First-principles data

Compound  Space group  Theory  Remark  Result
TaIr  Pnma  DFT-HSE06  doubtful: it relaxed to a cell whose proportions differ from the given one's by over 8%  computed electronic band gap 0.00 eV
Mg$_{5}$CdO$_{6}$  C2/m  DFT-r2SCAN  -  volume 10.0 A^3/atom
SrCuScTe$_{2}$Se  Cmcm  r²SCAN+rVV10  -  incompressibility 53 GPa
LaV2Fe9  R-3m  DFT-r2SCAN  -  volume 14.2 A^3/atom